Calculated properties

r²SCAN+rVV10 predicts that C20H20AgF6N4Sb in I-4, tetragonal has a ⟨V_Bader⟩(Ag) of 23.8 Å3, a ⟨V_Bader⟩(Sb) of 8.2 Å3, a ⟨V_Bader⟩(C) of 11.1 Å3, a ⟨V_Bader⟩(N) of 14.8 Å3, a ⟨V_Bader⟩(H) of 6.5 Å3 and a ⟨V_Bader⟩(F) of 16.6 Å3.
r²SCAN+U predicts that Ba4CrSn3O12 in Im-3m, cubic has a ⟨V_Bader⟩(Ba) of 21.1 Å3, a ⟨V_Bader⟩(Cr) of 7.2 Å3, a ⟨V_Bader⟩(Sn) of 9.5 Å3 and a ⟨V_Bader⟩(O) of 12.7 Å3.
r2SCAN predicts that CrFePd14 in P4/mmm, tetragonal has a ⟨V_Bader⟩(Cr) of 10.4 Å3, a ⟨V_Bader⟩(Fe) of 10.6 Å3 and a ⟨V_Bader⟩(Pd) of 15.4 Å3.
r²SCAN+U gives InNpO4 in Cmmm, orthorhombic a ⟨V_Bader⟩(In) of 11.9 Å3, a ⟨V_Bader⟩(Np) of 15.2 Å3 and a ⟨V_Bader⟩(O) of 13.8 Å3.
r2SCAN gives Mg2Ir2P in P4/mbm, tetragonal a ⟨V_Bader⟩(Mg) of 5.8 Å3, a ⟨V_Bader⟩(Ir) of 25.6 Å3 and a ⟨V_Bader⟩(P) of 17.2 Å3.
r²SCAN+rVV10 predicts that BaSr3Pt in Pmn21, orthorhombic has a ⟨V_Bader⟩(Ba) of 46.1 Å3, a ⟨V_Bader⟩(Sr) of 42.3 Å3 and a ⟨V_Bader⟩(Pt) of 58.4 Å3.
r2SCAN gives LaNi5Sn2 in Immm, orthorhombic a ⟨V_Bader⟩(La) of 21.1 Å3, a ⟨V_Bader⟩(Ni) of 14.1 Å3 and a ⟨V_Bader⟩(Sn) of 20.6 Å3.
r²SCAN+rVV10 predicts that SnSb3As in Cc, monoclinic has a ⟨V_Bader⟩(Sn) of 26.8 Å3, a ⟨V_Bader⟩(Sb) of 33.0 Å3 and a ⟨V_Bader⟩(As) of 28.9 Å3.
r2SCAN predicts that monocelsian (barium aluminum silicate) has a ⟨V_Bader⟩(Ba) of 25.8 Å3, a ⟨V_Bader⟩(Al) of 3.5 Å3, a ⟨V_Bader⟩(Si) of 2.8 Å3 and a ⟨V_Bader⟩(O) of 18.3 Å3.
r2SCAN gives Pd3AuSn6 in R-3m a ⟨V_Bader⟩(Pd) of 20.4 Å3, a ⟨V_Bader⟩(Au) of 24.7 Å3 and a ⟨V_Bader⟩(Sn) of 22.7 Å3.
r2SCAN predicts that PbPdIO6 in C2, monoclinic has a ⟨V_Bader⟩(Pb) of 22.1 Å3, a ⟨V_Bader⟩(Pd) of 13.1 Å3, a ⟨V_Bader⟩(I) of 8.9 Å3 and a ⟨V_Bader⟩(O) of 14.4 Å3.
r²SCAN+rVV10 gives CsNaCuAs in P21/m, monoclinic a ⟨V_Bader⟩(Cs) of 40.6 Å3, a ⟨V_Bader⟩(Na) of 11.2 Å3, a ⟨V_Bader⟩(Cu) of 21.7 Å3 and a ⟨V_Bader⟩(As) of 43.2 Å3.
r2SCAN predicts that Sc2ZrCu4Si4 in Immm, orthorhombic has a ⟨V_Bader⟩(Sc) of 10.6 Å3, a ⟨V_Bader⟩(Zr) of 14.8 Å3, a ⟨V_Bader⟩(Cu) of 13.6 Å3 and a ⟨V_Bader⟩(Si) of 18.1 Å3.
r²SCAN+U predicts that MgVSiO5 in Cc, monoclinic has a ⟨V_Bader⟩(Mg) of 5.2 Å3, a ⟨V_Bader⟩(V) of 6.9 Å3, a ⟨V_Bader⟩(Si) of 2.8 Å3 and a ⟨V_Bader⟩(O) of 13.6 Å3.
r²SCAN+U gives heterosite iron(III) phosphate a ⟨V_Bader⟩(Fe) of 7.9 Å3, a ⟨V_Bader⟩(P) of 2.7 Å3 and a ⟨V_Bader⟩(O) of 14.6 Å3.
r²SCAN+rVV10 gives C2H6Ag2N12 in C2/c a ⟨V_Bader⟩(Ag) of 19.7 Å3, a ⟨V_Bader⟩(C) of 5.1 Å3, a ⟨V_Bader⟩(N) of 12.5 Å3 and a ⟨V_Bader⟩(H) of 3.6 Å3.
r2SCAN predicts that ordered AgIn0.5Ga0.5 in R-3m, rhombohedral has a ⟨V_Bader⟩(Ag) of 19.3 Å3, a ⟨V_Bader⟩(In) of 20.5 Å3 and a ⟨V_Bader⟩(Ga) of 16.7 Å3.
r2SCAN predicts that BaPd2Al in Pmmn, orthorhombic has a ⟨V_Bader⟩(Ba) of 28.9 Å3, a ⟨V_Bader⟩(Pd) of 27.3 Å3 and a ⟨V_Bader⟩(Al) of 12.2 Å3.
r2SCAN predicts that Pt2CuSi4 in Cc has a ⟨V_Bader⟩(Pt) of 22.8 Å3, a ⟨V_Bader⟩(Cu) of 12.3 Å3 and a ⟨V_Bader⟩(Si) of 13.4 Å3.
r2SCAN predicts that YFeRuB2 in I-4m2, tetragonal has a ⟨V_Bader⟩(Y) of 14.0 Å3, a ⟨V_Bader⟩(Fe) of 11.1 Å3, a ⟨V_Bader⟩(Ru) of 16.2 Å3 and a ⟨V_Bader⟩(B) of 11.9 Å3.
r²SCAN+U gives Ag5CuF8 in Cm, monoclinic a ⟨V_Bader⟩(Ag) of 16.9 Å3, a ⟨V_Bader⟩(Cu) of 9.7 Å3 and a ⟨V_Bader⟩(F) of 12.2 Å3.
r²SCAN+U predicts that KAg2PuCl6 in R-3, rhombohedral has a ⟨V_Bader⟩(K) of 21.2 Å3, a ⟨V_Bader⟩(Ag) of 20.4 Å3, a ⟨V_Bader⟩(Pu) of 20.6 Å3 and a ⟨V_Bader⟩(Cl) of 32.8 Å3.
r2SCAN predicts that CrB-type LaGa has a ⟨V_Bader⟩(La) of 27.1 Å3 and a ⟨V_Bader⟩(Ga) of 29.0 Å3.
r2SCAN predicts that Ni4Cu3Ge in Pmma has a ⟨V_Bader⟩(Ni) of 11.0 Å3, a ⟨V_Bader⟩(Cu) of 10.7 Å3 and a ⟨V_Bader⟩(Ge) of 12.7 Å3.